Computed values

Mg2Hg2Te3Se in Pm was studied in r2SCAN meta-GGA, where its conventional cell volume equals 261.2 Å³, its number of atoms in the cell equals 8 and its volume per atom equals 32.65 Å³.
Within PET-OMat-S (machine-learned potential), 2H delafossite AgAlO2 is found to have a conventional cell volume (8 atoms) of 90.88 Å³ and a volume per atom of 11.36 Å³.
Nb4W3 in R3m was studied in DFT (PBEsol), where its conventional cell volume (hexagonal axes, 21 atoms) equals 359.7 Å³ and its volume per atom equals 17.13 Å³.
Lu2AlO4Br in Cmcm was studied in DFT (PBE), where its conventional cell volume equals 459.5 Å³, its number of formula units Z equals 4 and its volume per atom equals 14.36 Å³.
Within r2SCAN+rVV10, Ba2Pt in P-3m1 is found to have a conventional cell volume (3 atoms) of 133.9 Å³ and a volume per atom of 44.62 Å³.
Co3Fe in Pmm2 was studied in MEAM (force field), where its conventional cell volume equals 45.10 Å³, its number of formula units Z equals 1 and its volume per atom equals 11.28 Å³.
Within r2SCAN meta-GGA, I6MgRbSb in P312 is found to have a conventional cell volume (Z = 1) of 416.8 Å³.
Within DFT (PBEsol), AsCuSiTe in R3m is found to have a conventional cell volume (hexagonal axes, Z = 3) of 277.0 Å³ and a volume per atom of 23.08 Å³.
rock-salt CsF in Fm-3m was studied in DFT (PBE), where its conventional cell volume (Z = 4) equals 228.9 Å³ and its volume per atom equals 28.61 Å³.
O5SbTa in Cc was studied in HSE06 hybrid DFT, where its conventional cell volume equals 329.3 Å³ and its number of atoms in the cell equals 28.
Within r2SCAN+rVV10, GeNNi2Sr2 in Immm is found to have a conventional cell volume of 226.7 Å³ and a number of atoms in the cell of 12.
Within DFT (PBEsol), ilmenite FeO3Ti is found to have a conventional cell volume (hexagonal axes) of 303.5 Å³, a number of atoms in the cell of 30 and a volume per atom of 10.12 Å³.
Within rigid-ion Morse (force field), Ca5O6Sr in C2/m is found to have a conventional cell volume (24 atoms) of 339.4 Å³ and a volume per atom of 14.14 Å³.
Within r2SCANh, N5Nb2Ta in Cmc21 is found to have a conventional cell volume of 407.4 Å³ and a number of atoms in the cell of 32.
Mo3Ta3W2 in Immm was studied in DFT (PBEsol), where its conventional cell volume equals 258.4 Å³ and its number of formula units Z equals 2.
Within DFT (PBE), SnSiGe2 in R3m is found to have a conventional cell volume (hexagonal axes) of 310.0 Å³ and a number of formula units Z of 3.